| Formula | Space group | Theory | g(E_F) [per eV per atom] |
|---|---|---|---|
| Ti2Pd9Sn | P4/mmm | r²SCAN | 0.14 |
| tetragonal ThMn4Al8 | I4/mmm | r²SCAN | 0.44 |
| Sc3Co2Ge7 | Cmmm | r²SCAN | 0.50 |
| K3Pu2HfSe6 | C2/m | r²SCAN+rVV10 | 0.58 |
| tetragonal YSc5Pd4 | P4/mmm | r²SCAN | 0.78 |
| SmPd2Al3 | P6/mmm | r²SCAN | 0.40 |
| monoclinic Zn2NiPaO6 | C2/c | r²SCAN+U | 0.061 |
| trigonal ordered Sr0.5Ca0.5AgBi | P-3m1 | r²SCAN+rVV10 | 0.024 |